We ran DFT-r2SCAN on K2Y(CO3)(PO4) [P21/m] and found that its ΔEf is -2.6 eV atom⁻¹. We ran r2SCAN with spin–orbit coupling on holes in the valence band of lithium aluminum molybdate [P1̄, triclinic] (remark: The holes are so heavy that they may hop rather than move in bands, which the calculation assumes) and found that its S (600 K, doping 1e+18 cm⁻³) is 860 μV/K, its S (600 K, doping 1e+19 cm⁻³) is 662 μV/K, its S (600 K, doping 1e+20 cm⁻³) is 463 μV/K and its S (600 K, doping 1e+21 cm⁻³) is 266 μV/K.